crystal & symmetry & method & result \\
\hline
Nb3Cr8Al & P3m1 & r²SCAN & average Bader charge of Nb 0.76 e; average Bader charge of Cr -0.40 e; average Bader charge of Al 0.89 e \\
Fe2VTe3 & P2_1/m, #11 & r²SCAN+rVV10 & average Bader charge of Fe 0.39 e; average Bader charge of V 1.07 e; average Bader charge of Te -0.62 e \\
Sr3SbAs2 & P-62m, #189 & r²SCAN+rVV10 & average Bader charge of Sr 1.41 e; average Bader charge of Sb -1.38 e; average Bader charge of As -1.42 e \\
Np2H2SeS & P-3m1, #164 & r²SCAN & average Bader charge of Np 1.81 e; average Bader charge of H -0.59 e; average Bader charge of Se -1.18 e; average Bader charge of S -1.27 e \\
Fr4Sb2S5 & Cm, #8 & r²SCAN+rVV10 & average Bader charge of Fr 0.82 e; average Bader charge of Sb 1.06 e; average Bader charge of S -1.08 e \\
MnPd2Pt8 & C2/m & r²SCAN & average Bader charge of Mn 1.13 e; average Bader charge of Pd 0.12 e; average Bader charge of Pt -0.17 e \\
HoIr & Pm-3m, #221 & r²SCAN & average Bader charge of Ho 1.58 e; average Bader charge of Ir -1.58 e \\
RbBeVO4 & Pna2_1, #33 & r²SCAN & average Bader charge of Rb 0.89 e; average Bader charge of Be 1.77 e; average Bader charge of V 2.28 e; average Bader charge of O -1.23 e \\
La3RuAl & P-1, #2 & r²SCAN & average Bader charge of La 0.94 e; average Bader charge of Ru -1.53 e; average Bader charge of Al -1.29 e \\
BaAg2AlTe4 & I-42m, #121 & r²SCAN+rVV10 & average Bader charge of Ag 0.19 e; average Bader charge of Ba 1.42 e; average Bader charge of Al 2.00 e; average Bader charge of Te -0.95 e \\
Ti2Zn2Al & Cmmm, #65 & r²SCAN & average Bader charge of Ti 0.96 e; average Bader charge of Zn -0.85 e; average Bader charge of Al -0.22 e \\
K3Y(AsO4)2 & P-3m1, #164 & r²SCAN & average Bader charge of K 0.87 e; average Bader charge of Y 2.31 e; average Bader charge of As 2.82 e; average Bader charge of O -1.32 e \\
Y6RuIn3 & P2_1/m, #11 & r²SCAN & average Bader charge of Y 1.30 e; average Bader charge of Ru -2.78 e; average Bader charge of In -1.67 e \\
Ba2InSn6 & P-3m1, #164 & r²SCAN & average Bader charge of Ba 1.23 e; average Bader charge of In 0.04 e; average Bader charge of Sn -0.42 e \\
ZrMn2 & R-3m, #166 & r²SCAN & average Bader charge of Zr 1.15 e; average Bader charge of Mn -0.57 e \\
K2HfBr6 & P2_1/c, #14 & r²SCAN+rVV10 & average Bader charge of K 0.86 e; average Bader charge of Hf 2.33 e; average Bader charge of Br -0.68 e \\